[r²SCAN] BeFeF4 [I41/amd]: unit cell volume = 247.9 Å³, number of atoms in the cell = 24
[r²SCAN] ZnAu2RhO4 [P2/m, monoclinic]: volume of the unit cell (Z = 1) = 100.0 Å³
[GGA-PBEsol] Zn6NSbBi2 [Fm-3m, cubic]: volume of the unit cell (40 atoms) = 799.7 Å³
[PET-OMat-S (machine-learned potential)] In2B2N3As [Pmm2, orthorhombic]: volume of the unit cell (8 atoms) = 112.4 Å³, volume per atom = 14.05 Å³
[vdW-DF-cx] NaRbSe [P4/nmm, tetragonal]: unit-cell volume = 197.9 Å³, number of formula units Z = 2
[r²SCAN] TaHfC2 [C2/m, monoclinic]: volume of the conventional unit cell = 281.6 Å³, number of atoms in the cell = 24, volume per atom = 11.73 Å³
[r²SCAN] Li8Cu [I4/mmm, tetragonal] (remark: doubtful): volume of the unit cell (Z = 2) = 317.5 Å³
[r²SCAN] HfRuTi2N2 [Pm, monoclinic]: unit cell volume (6 atoms) = 75.61 Å³